| compound | space group | method | result |
|---|---|---|---|
| Zr2AuAl3 | R-3m, No. 166 | r2SCAN+SOC | cell volume (hexagonal axes, Z = 3) 317.0 Å³ |
| ZrRuN2 | R-3m | r2SCAN | unit cell volume (hexagonal axes, Z = 3) 127.7 Å³ |